When D03 Cu3Sb is calculated with DFT-PBEsol, the lowest optical phonon at the zone centre (negative if imaginary) is 84.29 cm⁻¹.
We ran DFT-PBEsol on tetragonal Pb2ZnSe2Te [I4/mmm, #139] and found that its lowest optical phonon at the zone centre (negative if imaginary) is -63.58 cm⁻¹.